{"compound": "CaMgIn", "space_group": "P-62m", "method": "DFT-r2SCAN", "hyperbolic spectral bandwidth Δ(ħω) [eV]": 0.67, "mean imaginary dielectric constant ε₂ due to interband transitions at wavelengths of 800 to 2500 nm": 32}
{"compound": "Ca4ScAg5", "space_group": "P4/mmm", "method": "DFT-r2SCAN", "hyperbolic spectral bandwidth Δ(ħω) [eV]": 0.00, "mean imaginary dielectric constant ε₂ due to interband transitions at wavelengths of 800 to 2500 nm": 17}